{"formula": "RaGdCuO2(BO3)", "sg": "P4bm", "case": "recoil-free γ-ray resonance absorption by gadolinium-155", "xc": "DFT-r2SCAN", "gadolinium isomer shift δIS (rel. to source in SmPd3 matrix) [mm/s]": 0.57, "electric quadrupole interaction parameter eQV_zz for gadolinium [mm/s]": 2.46, "gadolinium electric field gradient (Vzz) [×10²¹ V/m²]": 5.60, "(Vxx − Vyy)/Vzz at the Gd site": 0.01}
{"formula": "Ba3GdTiS6", "sg": "R-3c", "case": "155Gd Mössbauer spectrum", "xc": "r2SCAN+rVV10", "gadolinium isomer shift δIS (rel. to source in SmPd3 matrix) [mm/s]": 0.51, "electric quadrupole interaction parameter eQV_zz for gadolinium [mm/s]": -9.34, "gadolinium electric field gradient (Vzz) [×10²¹ V/m²]": -21.2, "(Vxx − Vyy)/Vzz at the Gd site": 0.00}
{"formula": "RbK2GdCr2O8", "sg": "C2", "case": "recoil-free γ-ray resonance absorption by gadolinium-155", "xc": "DFT-r2SCAN", "gadolinium isomer shift δIS (rel. to source in SmPd3 matrix) [mm/s]": 0.50, "electric quadrupole interaction parameter eQV_zz for gadolinium [mm/s]": -0.83, "gadolinium electric field gradient (Vzz) [×10²¹ V/m²]": -1.89, "(Vxx − Vyy)/Vzz at the Gd site": 0.89}
{"formula": "Gd2Co2Hg", "sg": "Cmmm", "case": "155Gd Mössbauer spectrum", "xc": "DFT-r2SCAN", "gadolinium isomer shift δIS (rel. to source in SmPd3 matrix) [mm/s]": 0.21, "electric quadrupole interaction parameter eQV_zz for gadolinium [mm/s]": -3.42, "gadolinium electric field gradient (Vzz) [×10²¹ V/m²]": -7.77, "(Vxx − Vyy)/Vzz at the Gd site": 0.43}